Simulation summary

We ran PET-MAD-S 1.6 (machine-learned potential) on Re3Al2Si4 [C2] and found that its formation energy is -0.37 eV per atom. When the (010) facet of C₄H₂₀MnN₄O₁₈V₆ [P-1] (O termination above H and OH₂, from the bulk band edges) is calculated with HSE, the surface electron affinity is 3.90 eV. We ran r²SCAN+rVV10 on TlCd2InCl6 [C2/c] and found that its mean Bader basin volume (Tl) is 30.7 Å³, its mean Bader basin volume (Cd) is 18.0 Å³, its mean Bader basin volume (In) is 27.3 Å³ and its mean Bader basin volume (Cl) is 30.2 Å³. When the (001) surface of Lu2Si2O7 [P21/c] (ending in half a plane of O over Si, O, Lu, O, O, O, Lu, O, Si and 2 O, from the bulk band edges) is calculated with r²SCAN, the surface electron affinity is 2.07 eV. We ran r²SCAN+rVV10 on ZnGaAlTeSe3 [P1] (at 600 K) and found that its median free path (heat carriers) is 51 nm, its median speed (heat carriers) is 2.2 km/s and its median lifetime (heat carriers) is 21 ps. We ran r²SCAN+rVV10 on AuSnF₆ [P-1] and found that its largest spin moment within a sphere is 0.62 μB. When Ti3VRu8Ge4 [Pm-3m] is calculated with r²SCAN, the density is 9.82 g/cm³, the energy above competing phases is 0 meV/atom, the cohesive energy is 5.97 eV/atom and the states at Fermi level is 0.04 per eV per atom. When CdSn4Se5 [I4/m] is calculated with SevenNet-l3i5 (machine-learned potential), the bulk modulus is 49 GPa.